DFT results

| compound | space group | theory | result |
|---|---|---|---|
| monoclinic Hf$_{31}$RuO$_{64}$ (hafnium ruthenium oxide) | No. 8 | r²SCAN | unit-cell volume (Z = 2) 2143 Å³ |
| rhombohedral NaZn$_{2}$InSe$_{4}$ (sodium zinc indium selenide) | No. 166 | r2SCAN+rVV10 | unit cell volume (hexagonal axes, Z = 3) 556.6 Å³ |
| MoRu4 | P-6m2 | PBEsol | cell volume (10 atoms) 137.2 Å³ |
| orthorhombic Pt$_{2}$GeSi | No. 31 | PBEsol | unit cell volume 124.3 Å³; number of formula units Z 2 |